Computed values

r2SCAN+rVV10 with HSE06 band edges gives P3̄m1 BaMg₂As₂(0001) on P3₁21 beryllium fluoride (101̄0) a valence band offset Ev(BaMg₂As₂) − Ev(BeF₂) of 6.59 eV and a conduction band offset Ec(BaMg₂As₂) − Ec(BeF₂) of -2.90 eV.
r2SCAN+rVV10 gives monoclinic Cs₃PaCl₇ (Cm) a net magnetization of 0.09 μB per atom.
r2SCAN+rVV10 with HSE06 band edges gives a Pm3̄n trichromium silicide (100) contact to P4₃2₁2 zinc diphosphide (001) (remark: this method failed a lab check: a barrier's change between two metals on one substrate) an electron barrier height of 0.96 eV and a hole barrier height of 1.16 eV.
r²SCAN gives tetragonal Cu₂AsS₄ (I4̄2m) a (ρλ)_max (worst transport axis) of 25.2 ×10⁻¹⁶ Ω m² and a spin polarization P of the electric current of -41 %.
r²SCAN gives the Zn_Al-Zr_Al complex in wurtzite AlN a (+1/0) CTL above the VBM of 0.08 eV and a (0/-1) CTL above the VBM of 4.51 eV.
r²SCAN gives hexagonal Hf₆PtBi₂ (P6̄2m) a shear modulus of 62.0 GPa, an E of 160 GPa, a Poisson coefficient of 0.29, a density ρ of 14.2 g/cc, a bulk modulus −V(∂P/∂V) of 126 GPa and an elastic anisotropy index Aᵁ of 0.19.
r²SCAN predicts that trigonal Sm₂O₃ (P3̄m1) has an average self-force constant of Sm of 242 N/m and an average self-force constant of O of 156 N/m.
HSE12s predicts that hexagonal Sc₃CoAl₃Sn₂ (P6̄2m) has a DOS near EF (about ±0.2 eV) of 0.233 states/eV per atom.